| Crystal | Symmetry | Case | Functional | Remark | Result |
|---|---|---|---|---|---|
| Zr3Ir2In3 | P-62m | - | r2SCAN | - | mean Bader charge on zirconium atoms 1.60 e; mean Bader charge on iridium atoms -1.90 e; mean Bader charge on indium atoms -0.33 e |
| BiSnBS4 | P21 | n-type conduction | HSE06 + SOC | - | S at carrier concentration 1e+18 cm⁻³ and T = 900 K -771 uV/K; S at carrier concentration 1e+19 cm⁻³ and T = 900 K -572 uV/K; S at carrier concentration 1e+20 cm⁻³ and T = 900 K -374 uV/K; S at carrier concentration 1e+21 cm⁻³ and T = 900 K -178 uV/K |
| Al6BP7 | R3m | - | mBEEF | doubtful: it includes the strain energy of another functional's geometry | E_f -0.60 eV per atom |
| Sc5TiN6 | C2/m | neutral V(Sc) defect, site 2a at 0 0 0, Sc-rich | r2SCAN | - | defect formation energy 5.34 eV |